Computed values

| Formula | Symmetry | System | Theory | Result |
|---|---|---|---|---|
| BaPt(PO4)2 | C2/m | at 300 K | r²SCAN | κL ∥ a (within one 100 nm grain) 1.8 W/m·K |
| Ba3 N8 O6 P6 | P-3, no. 147 | T/K = 600 | r²SCAN | κL ∥ a (within one 100 nm grain) 2.5 W/m·K; lattice contribution to the thermal conductivity along b within one grain of size 100 nm 2.5 W/m·K; c-axis lattice thermal conductivity of a single 100 nm grain 1.2 W/m·K |
| La3 N1 O1 Se2 | C2/m, no. 12 | T/K = 600 | r²SCAN | κL ∥ a (within one 100 nm grain) 1.0 W/m·K; lattice contribution to the thermal conductivity along b within one grain of size 100 nm 1.6 W/m·K; c-axis lattice thermal conductivity of a single 100 nm grain 0.75 W/m·K |
| arsenopyrite-type FeAsSe | - | T/K = 600 | r²SCAN | κL ∥ a (within one 100 nm grain) 8.3 W/m·K; lattice contribution to the thermal conductivity along b within one grain of size 100 nm 8.7 W/m·K; c-axis lattice thermal conductivity of a single 100 nm grain 8.6 W/m·K |
| Ca2Al2O5 | Fmmm | at 300 K | r²SCAN | κL ∥ a (within one 100 nm grain) 4.3 W/m·K; lattice contribution to the thermal conductivity along b within one grain of size 100 nm 3.6 W/m·K; c-axis lattice thermal conductivity of a single 100 nm grain 4.0 W/m·K |
| Co1 F6 Mg1 Ni1 | P-31c, no. 163 | T/K = 300 | r2SCAN+U | κL ∥ a (within one 100 nm grain) 6.0 W/m·K; lattice contribution to the thermal conductivity along b within one grain of size 100 nm 6.0 W/m·K; c-axis lattice thermal conductivity of a single 100 nm grain 5.4 W/m·K |
| Cr2 F8 Mn1 | I-42m, no. 121 | T/K = 600 | r2SCAN+U | κL ∥ a (within one 100 nm grain) 2.8 W/m·K; lattice contribution to the thermal conductivity along b within one grain of size 100 nm 2.8 W/m·K; c-axis lattice thermal conductivity of a single 100 nm grain 1.5 W/m·K |
| Cu3 S2 Te2 V1 | Cmm2, no. 35 | T/K = 600 | r²SCAN | κL ∥ a (within one 100 nm grain) 2.4 W/m·K; lattice contribution to the thermal conductivity along b within one grain of size 100 nm 2.1 W/m·K; c-axis lattice thermal conductivity of a single 100 nm grain 1.9 W/m·K |
| Bi1 O6 Sc1 Zn2 | R3, no. 146 | T/K = 600 | r²SCAN | κL ∥ a (within one 100 nm grain) 1.6 W/m·K; lattice contribution to the thermal conductivity along b within one grain of size 100 nm 1.6 W/m·K; c-axis lattice thermal conductivity of a single 100 nm grain 1.6 W/m·K |
| As1 B1 Ca3 O3 | P63/mmc, no. 194 | T/K = 300 | r²SCAN | κL ∥ a (within one 100 nm grain) 2.6 W/m·K; lattice contribution to the thermal conductivity along b within one grain of size 100 nm 2.6 W/m·K; c-axis lattice thermal conductivity of a single 100 nm grain 2.2 W/m·K |
| Na4BiPu3S8 | R-3m | at 300 K | r²SCAN | κL ∥ a (within one 100 nm grain) 1.9 W/m·K; lattice contribution to the thermal conductivity along b within one grain of size 100 nm 1.9 W/m·K; c-axis lattice thermal conductivity of a single 100 nm grain 0.75 W/m·K |
| B2 Li2 Na2 O5 | Cmcm, no. 63 | T/K = 300 | r²SCAN | lattice contribution to the thermal conductivity along b within one grain of size 100 nm 1.9 W/m·K; c-axis lattice thermal conductivity of a single 100 nm grain 2.0 W/m·K |
| S4 Sn1 Sr2 | Ama2, no. 40 | T/K = 300 | r2SCAN+rVV10 | κL ∥ a (within one 100 nm grain) 0.59 W/m·K; lattice contribution to the thermal conductivity along b within one grain of size 100 nm 0.53 W/m·K; c-axis lattice thermal conductivity of a single 100 nm grain 0.68 W/m·K |
| Lu15 O24 Sc1 | C2, no. 5 | T/K = 600 | r²SCAN | κL ∥ a (within one 100 nm grain) 3.2 W/m·K; lattice contribution to the thermal conductivity along b within one grain of size 100 nm 3.3 W/m·K; c-axis lattice thermal conductivity of a single 100 nm grain 3.3 W/m·K |
| RbVP2S7 | C2 | at 600 K | r2SCAN+rVV10 | κL ∥ a (within one 100 nm grain) 0.83 W/m·K; lattice contribution to the thermal conductivity along b within one grain of size 100 nm 0.48 W/m·K; c-axis lattice thermal conductivity of a single 100 nm grain 0.28 W/m·K |
| BaGa2Te4 | Cccm | at 600 K | r2SCAN+rVV10 | κL ∥ a (within one 100 nm grain) 1.0 W/m·K; lattice contribution to the thermal conductivity along b within one grain of size 100 nm 0.64 W/m·K; c-axis lattice thermal conductivity of a single 100 nm grain 0.50 W/m·K |
| Lu4 O12 Zr3 | P-1, no. 2 | T/K = 600 | r²SCAN | κL ∥ a (within one 100 nm grain) 2.0 W/m·K; lattice contribution to the thermal conductivity along b within one grain of size 100 nm 2.4 W/m·K; c-axis lattice thermal conductivity of a single 100 nm grain 2.0 W/m·K |
| fergusonite dysprosium niobate | - | T/K = 300 | r²SCAN | κL ∥ a (within one 100 nm grain) 4.0 W/m·K; lattice contribution to the thermal conductivity along b within one grain of size 100 nm 3.0 W/m·K; c-axis lattice thermal conductivity of a single 100 nm grain 4.2 W/m·K |
| xilingolite (Pb3Bi2S6) | - | T/K = 300 | r2SCAN+rVV10 | κL ∥ a (within one 100 nm grain) 0.82 W/m·K; lattice contribution to the thermal conductivity along b within one grain of size 100 nm 1.3 W/m·K; c-axis lattice thermal conductivity of a single 100 nm grain 0.44 W/m·K |
| As1 Cd2 Sb3 Sn2 | C2, no. 5 | T/K = 300 | r2SCAN+rVV10 | κL ∥ a (within one 100 nm grain) 1.9 W/m·K; lattice contribution to the thermal conductivity along b within one grain of size 100 nm 2.2 W/m·K; c-axis lattice thermal conductivity of a single 100 nm grain 2.1 W/m·K |
| Gd4 O12 Zr3 | P1, no. 1 | T/K = 300 | r²SCAN | κL ∥ a (within one 100 nm grain) 2.0 W/m·K; lattice contribution to the thermal conductivity along b within one grain of size 100 nm 1.8 W/m·K; c-axis lattice thermal conductivity of a single 100 nm grain 1.6 W/m·K |
| Cu1 F6 Rh1 Zn1 | P42nm, no. 102 | T/K = 300 | r²SCAN | κL ∥ a (within one 100 nm grain) 2.5 W/m·K; lattice contribution to the thermal conductivity along b within one grain of size 100 nm 2.5 W/m·K; c-axis lattice thermal conductivity of a single 100 nm grain 2.6 W/m·K |
| Mg2 Mn1 O4 Zn1 | I-42m, no. 121 | T/K = 300 | r2SCAN+U | κL ∥ a (within one 100 nm grain) 22 W/m·K; lattice contribution to the thermal conductivity along b within one grain of size 100 nm 22 W/m·K; c-axis lattice thermal conductivity of a single 100 nm grain 14 W/m·K |
| As1 Ba1 Mg1 P1 Sr1 | Cmc21, no. 36 | T/K = 600 | r2SCAN+rVV10 | κL ∥ a (within one 100 nm grain) 1.6 W/m·K; lattice contribution to the thermal conductivity along b within one grain of size 100 nm 0.80 W/m·K; c-axis lattice thermal conductivity of a single 100 nm grain 1.0 W/m·K |